DFT results

Compound & Symmetry & System & Method & Orientationally averaged κph at room temperature from the BTE with MLIP force constants [W/m·K] & Maximum directional lattice thermal conductivity κ_lat at room temperature (BTE with MLIP force constants) [W/m·K] & κL along the lowest-κ direction at room temperature (MLIP, BTE) [W/m·K] & Highest-to-lowest directional ratio of lattice thermal conductivity κl at room temperature obtained by solving the BTE with a machine learning potential (MLP) & Directionally averaged lattice thermal conductivity κL of the isotopically pure crystal at room temperature from the phonon BTE with an ML potential [W/m·K] & Average fractional linewidth Γ/ω at room temperature from the phonon BTE with an ML potential [%] \\
\hline
Ti3GeO8 & #21 & temperature: 300 & Boltzmann equation in PET-MAD, on a structure that the potential relaxed and DFT didn't & 8.78 & 10.30 & 5.92 & 1.74 & 8.83 & 3.13 \\